Computed values

- TiCl4 in P2/c, no. 13: PET-MAD-S 1.6+D3(BJ) (machine-learned potential) unit cell volume (10 atoms) 248.0 Å³
- YInCl4 in P2/c, no. 13: r2SCAN+rVV10 unit cell volume 361.0 Å³, number of formula units Z 2